{"formula": "Ni₂Si₄TaTi", "sg": "Pmm2", "xc": "DFT-r2SCAN", "unit-cell volume [Å³]": 106.3, "number of atoms in the cell": 8}
{"formula": "C₅Si₆", "sg": "C2/m", "xc": "DFT-PBEsol", "unit-cell volume (22 atoms) [Å³]": 205.7}
{"formula": "LaNiPt4", "sg": "P-6m2", "xc": "DFT-PBE", "unit-cell volume [Å³]": 109.2, "number of formula units Z": 1}
{"formula": "CGe₅", "sg": "P3m1", "xc": "PET-OMAD-S (machine-learned potential)", "unit-cell volume (Z = 1) [Å³]": 113.6}
{"formula": "beta-strontium disilicide", "xc": "DFT-PBE", "unit-cell volume (Z = 4) [Å³]": 275.5}
{"formula": "NaSr2AsCl2", "sg": "P-6m2", "xc": "DFT-PBE", "unit-cell volume [Å³]": 182.7, "number of formula units Z": 1}
{"formula": "AlBP₂", "sg": "R3m", "xc": "mBEEF", "unit-cell volume (hexagonal axes) [Å³]": 190.3, "number of atoms in the cell": 12}
{"formula": "HfO2", "sg": "I4/m", "xc": "r²SCAN+SOC", "unit-cell volume (24 atoms) [Å³]": 340.4, "volume per atom [Å³]": 14.18}
{"formula": "InAlS2", "sg": "C2/c", "xc": "DFT-HSE06", "unit-cell volume (16 atoms) [Å³]": 412.2}
{"formula": "HfO₆Pb₂Sn", "sg": "Amm2", "xc": "MACE-MPA-0+D3(BJ) (machine-learned potential)", "unit-cell volume [Å³]": 282.8, "number of atoms in the cell": 20}
{"formula": "D019 MoRh3", "sg": "P63/mmc", "xc": "PET-OMAD-S (machine-learned potential)", "unit-cell volume [Å³]": 110.1, "number of formula units Z": 2}
{"formula": "MgO₆SnTl₂", "sg": "R3", "xc": "DFT-r2SCAN", "unit-cell volume (hexagonal axes, 30 atoms) [Å³]": 374.4, "volume per atom [Å³]": 12.48}
{"formula": "AgIn₂Pt", "sg": "P4/mmm", "xc": "DFT-PBEsol", "unit-cell volume (4 atoms) [Å³]": 73.84}
{"formula": "Bi₂ClLaO₄", "sg": "P4/mmm", "xc": "r²SCAN+rVV10", "unit-cell volume [Å³]": 140.4, "number of atoms in the cell": 8}
{"formula": "La3Ir8Ni", "sg": "P63/mmc", "xc": "DFT-PBE", "unit-cell volume [Å³]": 442.1, "number of atoms in the cell": 24}
{"formula": "CdMgSe₂", "sg": "R3m", "xc": "DFT-PBEsol", "unit-cell volume (hexagonal axes) [Å³]": 326.1, "number of formula units Z": 3}
{"formula": "Hg₅SSe₅Zn", "sg": "Pm", "xc": "Stillinger-Weber (force field)", "unit-cell volume (Z = 1) [Å³]": 319.3}
{"formula": "HfSbZr", "sg": "Pnma", "xc": "DFT-r2SCAN", "unit-cell volume (12 atoms) [Å³]": 267.2}
{"formula": "AgCdCl₃", "sg": "C2/m", "xc": "PET-OMAD-S (machine-learned potential)", "unit-cell volume [Å³]": 481.5, "number of atoms in the cell": 20}
{"formula": "Al₃CoCu₂Sc₂Zr", "sg": "Amm2", "xc": "PET-OMat-S (machine-learned potential)", "unit-cell volume (Z = 2) [Å³]": 296.5, "volume per atom [Å³]": 16.47}
{"formula": "C₃NbTa₂", "sg": "P3̄m1", "xc": "PET-OMat-S (machine-learned potential)", "unit-cell volume [Å³]": 67.80, "number of formula units Z": 1, "volume per atom [Å³]": 11.30}
{"formula": "Ag₂K₂Te₄Ti", "sg": "C222", "xc": "r²SCAN+rVV10", "unit-cell volume [Å³]": 576.4, "number of atoms in the cell": 18, "volume per atom [Å³]": 32.02}
{"formula": "NNaSr", "sg": "C2/m", "xc": "r²SCAN+rVV10", "unit-cell volume (12 atoms) [Å³]": 343.8}
{"formula": "NiPtZn₇", "sg": "Fmm2", "xc": "DFT-PBEsol", "unit-cell volume [Å³]": 480.1, "number of atoms in the cell": 36, "volume per atom [Å³]": 13.33}